Computed values

orthorhombic Mg6Pt5Au [Cmmm] / r2SCAN / L* value: 83 / CIELAB a* (+ red, − green): -1 / CIELAB yellow-blue coordinate b*: 2 / CIELAB chroma: 2
TbCd3 [Cmcm] / r2SCAN / L* value: 81 / CIELAB a* (+ red, − green): 1 / CIELAB yellow-blue coordinate b*: 6 / CIELAB chroma: 7
tetragonal Cu5Ag3 [P4/mmm] / r2SCAN / L* value: 88 / CIELAB a* (+ red, − green): 3 / CIELAB yellow-blue coordinate b*: 7 / CIELAB chroma: 7
Ba8Bi4O3 [I4/mmm] / r2SCAN+rVV10 / L* value: 58 / CIELAB a* (+ red, − green): -7 / CIELAB yellow-blue coordinate b*: -2 / CIELAB chroma: 7
Ca2AgGa2 [C2/m] / r2SCAN / L* value: 80 / CIELAB a* (+ red, − green): 0.00 / CIELAB yellow-blue coordinate b*: 3 / CIELAB chroma: 3
tetragonal LaNbRu [P4/nmm] / r2SCAN / L* value: 78 / CIELAB a* (+ red, − green): 0.00 / CIELAB yellow-blue coordinate b*: 1 / CIELAB chroma: 1